First-principles data

Calculations on the (010) face of CdSnGe<sub>2</sub>O<sub>6</sub> (space group C2/c, monoclinic) (film 10.0 angstroms in thickness) with HSE12s yield a calculated band gap of 2.4 eV. With r2SCAN, we obtain for BaNb<sub>8</sub>O<sub>14</sub> (space group Pbam, orthorhombic) a rms displacement along one axis at 298 K (Ba) of 0.078 Å, a rms displacement along one axis at 298 K (Nb) of 0.053 Å and a rms displacement along one axis at 298 K (O) of 0.071 Å.